{"compound": "Ca2Ag2In", "space_group": "C2/c, no. 15", "method": "DFT-r2SCAN", "worst-axis resistivity scaling figure of merit ρ0 × λ [×10⁻¹⁶ Ω m²]": 26.7}